{"formula": "Ag3Sn2Si3P6", "sg": "I-43m", "xc": "r2SCAN", "rms displacement along one axis at 298 K (Ag) [Å]": 0.117, "rms displacement along one axis at 298 K (Sn) [Å]": 0.091, "rms displacement along one axis at 298 K (Si) [Å]": 0.081, "rms displacement along one axis at 298 K (P) [Å]": 0.083}
{"formula": "Zn4O(AsO4)2", "sg": "P2_1/c", "xc": "r2SCAN", "elastic constant (C46) [GPa]": 9.9}
{"formula": "H-phase Ti2AlN(0001) on rhombohedral B6As(01-12)", "xc": "r²SCAN+rVV10", "remark": "this method failed a lab check: work of separation", "work of separation [J/m²]": 4.88}
{"formula": "Nb2In", "sg": "I4/mmm", "xc": "HSE06", "lowest optical phonon at the zone centre (negative if imaginary) [cm⁻¹]": 153.4}
{"formula": "TiNiPtGa", "sg": "F-43m", "xc": "r2SCAN", "colour CIELAB (L*)": 75, "colour CIELAB (a*)": 1, "colour CIELAB (b*)": 1, "colour CIELAB (C*)": 1}
{"formula": "Ag2O3", "sg": "Fdd2", "xc": "PET-OMAD-S (machine-learned potential)", "mean lattice thermal conductivity at 300 K [W/(m K)]": 16.66, "mean lattice thermal conductivity at 300 K with a single isotope of each element [W/(m K)]": 16.89}
{"formula": "full-Heusler Co2FeGa(110) on monoclinic Ba3As14(010)", "xc": "r²SCAN+rVV10", "shortest distance across [Å]": 2.27, "interface dipole [eV]": 0.122}
{"formula": "ε-FeSi-type NiSi", "case": "(110) face, no spin", "xc": "r2SCAN", "work function [eV]": 4.83, "experiment": "NiSi (Pnma): work function = 4.84 eV"}